Simulation summary

NbHfC2 (I4_1/amd) by GGA-PBEsol -> density 10.60 g/cc, mean nearest-neighbor separation 2.257 angstrom, cell length a 4.520 angstrom, c 9.057 angstrom, mean Nb-site bond distance (CN = 6) 2.259 angstrom
Ga2MnTc (Fm-3m) by GGA-PBE -> density 8.63 g/cc, E_hull (compound itself excluded from the hull) 91 meV per atom, E_coh 4.08 eV/atom, density of states at the Fermi level 0.51 per eV per atom